Computed values

HfZrCu6 (Pmm2) was studied in r2SCAN, where its shortest Cu–Cu distance equals 2.50 angstrom, its shortest Hf–Cu distance equals 2.66 angstrom and its shortest Zr–Cu distance equals 2.68 angstrom.

K3 Na1 O8 Os2 (P-3m1, trigonal) was studied in r2SCAN, where its shortest Os–O distance equals 1.77 angstrom, its shortest Na–O distance equals 2.35 angstrom and its shortest K–O distance equals 2.54 angstrom.

Cu2 Mg1 S8 Sn3 (R-3m, rhombohedral) was studied in r2SCAN, where its shortest Cu–S distance equals 2.28 angstrom, its shortest Mg–S distance equals 2.56 angstrom and its shortest Sn–S distance equals 2.56 angstrom.

Within r2SCAN, La3RuAl3Ge2 (P-62m) is found to have a shortest Ru–Al distance of 2.72 angstrom, a shortest Al–Ge distance of 2.94 angstrom and a shortest La–Ru distance of 2.96 angstrom.

Within r2SCAN, La4 Pt3 Te1 (P6_3/mmc, hexagonal) is found to have a shortest La–Pt distance of 2.96 angstrom and a shortest La–Te distance of 3.35 angstrom.

C28H28CdCl2N8 (P-1, triclinic) was studied in r²SCAN+rVV10, where its shortest C–H distance equals 1.08 angstrom, its shortest C–N distance equals 1.32 angstrom, its shortest C–C distance equals 1.37 angstrom, its shortest Cd–N distance equals 2.34 angstrom and its shortest H–Cl distance equals 2.49 angstrom.

Al2 Pt1 Zr1 (Cmcm, orthorhombic) was studied in r2SCAN, where its shortest Pt–Al distance equals 2.51 angstrom and its shortest Zr–Pt distance equals 2.77 angstrom.

Ag1 Cl6 Re1 (R-3, rhombohedral) was studied in r2SCAN, where its shortest Re–Cl distance equals 2.32 angstrom and its shortest Ag–Cl distance equals 2.70 angstrom.

elpasolite K2NaCrF6 was studied in r²SCAN+U, where its shortest Cr–F distance equals 1.91 angstrom, its shortest Na–F distance equals 2.21 angstrom and its shortest K–F distance equals 2.92 angstrom.

Within r2SCAN, Y9In3N2 (P-3m1) is found to have a shortest Y–N distance of 2.38 angstrom and a shortest Y–In distance of 3.42 angstrom.

Cr1 O5 Sb1 (C2/c, monoclinic) was studied in r²SCAN+U, where its shortest Cr–O distance equals 1.69 angstrom and its shortest Sb–O distance equals 1.93 angstrom.

I6 K1 Pd1 (C2/m, monoclinic) was studied in r²SCAN+rVV10, where its shortest Pd–I distance equals 2.67 angstrom and its shortest K–I distance equals 3.51 angstrom.